formula, symmetry, theory, remark, net magnetic moment [μB per atom]
ThCr2Si2-type Co2BaAs2, -, r2SCAN meta-GGA, -, 0.00
Ni2CsGe2, I4/mmm, r2SCAN meta-GGA, -, 0.00
Ga2SeS, P-6m2, r²SCAN+rVV10, -, 0.00
VTiHfSe6, Cm, vdW-DF-C09, -, 0.13
TlZnGd, P6_3/mmc, r2SCAN meta-GGA, -, 2.50
FeMgGe2O6, C2/c, r²SCAN+U, -, 0.00
příbramite (copper antimony diselenide), Pnma, r²SCAN+rVV10, -, 0.00
Fe4Nb, I4/mmm, r²SCAN+SOC, -, 1.78
EuLi2SiO4, P3_121, r2SCAN meta-GGA, -, 0.88
BiLaSrBaO6, P-1, r2SCAN meta-GGA, -, 0.00
V3Te4Se2, P3m1, TM, -, 0.34
PtNpPH, P3m1, r2SCAN meta-GGA, -, 0.96
plutonium oxyfluoride (PuOF), P4/nmm, r2SCAN meta-GGA, -, 0.00
TaLa2NaRb4O8, Cmce, r²SCAN+rVV10, -, 0.00
AlSiS3, P-1, HSE06+D3, -, 0.00
FeCu3S4, I-42m, r2SCAN meta-GGA, -, 0.38
Cu4MnSe4, I-42m, r2SCAN meta-GGA, -, 0.35
Heusler AlTiNi2, -, vdW-DF2, -, 0.00
LiCs2Cl3, Cmcm, r2SCAN meta-GGA, -, 0.00
Mo5RuZn2Mg2N10, P6_3/mmc, r2SCAN meta-GGA, the magnetic order is undecided, 0.04
TiMnIr2, P4/mmm, r2SCAN meta-GGA, -, 0.00
LaCaSr2, P4mm, r2SCAN meta-GGA, -, 0.00
A15 AuNb3, -, r2SCAN meta-GGA, -, 0.17
NaKSbOF5, P42_12, r2SCAN meta-GGA, -, 0.00